Simulation summary

Q: What does DFT (r2SCAN) give for rhombohedral Mg7Se2Te5 (R3m, rhombohedral)?
A: The cell volume (hexagonal axes) is 1324 Å³ and the number of formula units Z is 3.

Q: What does DFT (PBEsol) give for rhombohedral CoNi3Sn4 (R3, rhombohedral)?
A: The cell volume (hexagonal axes, Z = 3) is 374.3 Å³ and the volume per atom is 15.59 Å³.

Q: What does DFT (r2SCAN) give for orthorhombic O2Te (Fdd2, orthorhombic)?
A: The cell volume is 383.3 Å³, the number of atoms in the cell is 24 and the volume per atom is 15.97 Å³.

Q: What does PET-MAD-S 1.6 (machine-learned potential) give for orthorhombic HfO4Sn (Cmmm, orthorhombic)?
A: The cell volume (Z = 2) is 147.9 Å³ and the volume per atom is 12.32 Å³.

Q: What does r²SCANh give for Ca2MgMoO6 (Fm-3m)?
A: The cell volume (Z = 4) is 465.8 Å³.

Task: estimate the DFT (r2SCAN) result for trigonal Ca3Cd2Ga (P-3m1, trigonal).
Answer: cell volume 159.4 Å³ and number of formula units Z 1

Task: estimate the DFT (r2SCAN) result for monoclinic Ge9Pt17 (Cm, monoclinic).
Answer: cell volume 829.4 Å³ and number of atoms in the cell 52

Task: estimate the DFT (PBE) result for rhombohedral ClCsIK (R3m, rhombohedral).
Answer: cell volume (hexagonal axes) 541.6 Å³ and number of formula units Z 3

Task: estimate the DFT (r2SCAN) result for orthorhombic Co2TaZr2 (Immm, orthorhombic).
Answer: cell volume (Z = 2) 168.5 Å³

Q: What does MACE-MPA-0+D3(BJ) (machine-learned potential) give for rhombohedral ordered Mg0.75Zn0.25O (R-3m, rhombohedral)?
A: The cell volume (hexagonal axes) is 227.6 Å³ and the number of atoms in the cell is 24.

Q: What does DFT (r2SCAN) give for monoclinic AlB4SiTa4 (P2/c, monoclinic)?
A: The cell volume (20 atoms) is 233.2 Å³.

Q: What does optPBE-vdW give for monoclinic Al8As8GaInSb2 (Pm, monoclinic)?
A: The cell volume is 512.7 Å³ and the number of formula units Z is 1.

Q: What does PET-MAD-S 1.6 (machine-learned potential) give for tetragonal AsIn (I-4m2, tetragonal)?
A: The cell volume is 91.16 Å³ and the number of atoms in the cell is 4.

Q: What does DFT (r2SCAN) give for orthorhombic OSnZr3 (Cmcm, orthorhombic)?
A: The cell volume (20 atoms) is 364.4 Å³.

Task: estimate the PET-OMat-S (machine-learned potential) result for tetragonal AuCu11In2Sc2 (I4/mmm, tetragonal).
Answer: cell volume (Z = 2) 468.9 Å³

Q: What does MACE-MPA-0 (machine-learned potential) give for CsLiTe2 (P63/mmc)?
A: The cell volume is 339.6 Å³ and the number of formula units Z is 2.